formula & symmetry & functional & result \\
\hline
Ba7CoCu7O24Sr & R3m & r²SCAN & ΔE_hull 178 meV/atom; energy of cohesion 4.42 eV per atom; Fermi-level density of states 0.62 per eV per atom; γ_band 58.4 mJ/(mol K²); D_calc 6.61 g cm⁻³ \\
HfNZr3 & Pm-3m & PET-OMAD-S (machine-learned potential) & lowest optical-branch frequency at the BZ center (negative for an imaginary mode) 129.3 1/cm; isotropically averaged linear thermal expansion coefficient (TEC) at 300 K 6.894 ppm/°C; mode-averaged Grüneisen parameter at T = 300 K 1.348; isobaric heat capacity C_p at T = 300 K 112.75 J/(mol K); standard entropy at 298.15 K 159.85 J/(mol K) \\
MgPdY4Zn2 & R-3m & r²SCAN & ΔE_hull 16 meV/atom; energy of cohesion 3.60 eV per atom; Fermi-level density of states 0.63 per eV per atom; γ_band 11.84 mJ/(mol K²); D_calc 5.49 g cm⁻³ \\
CoGeSn & P4/nmm & PET-MAD, harmonic, at constant volume, on a structure that the potential relaxed and DFT didn't & MLIP harmonic C_V(298 K) 71.1 J/(mol K) \\
NbSe6Te2W3 & P-6m2 & PBEsol+DMFT & coefficient of the T-linear term in the electronic heat capacity 19.88 mJ/(mol K²) \\
FeNi2V & P4/mmm & r²SCAN & ΔE_hull 38 meV/atom; energy of cohesion 4.81 eV per atom; Fermi-level density of states 0.73 per eV per atom; γ_band 6.88 mJ/(mol K²); D_calc 8.20 g cm⁻³ \\
FeGe2Hf6 & P-62m & r²SCAN & ΔE_hull 66 meV/atom; energy of cohesion 6.08 eV per atom; Fermi-level density of states 0.79 per eV per atom; γ_band 16.74 mJ/(mol K²); D_calc 12.29 g cm⁻³; spin-orbit-corrected formation energy per atom -0.460 eV per atom \\
CoNi2Pt & Pmm2 & r²SCAN & ΔE_hull 42 meV/atom; energy of cohesion 4.99 eV per atom; Fermi-level density of states 1.04 per eV per atom; γ_band 9.76 mJ/(mol K²); D_calc 12.87 g cm⁻³; spin-orbit-corrected formation energy per atom -0.058 eV per atom \\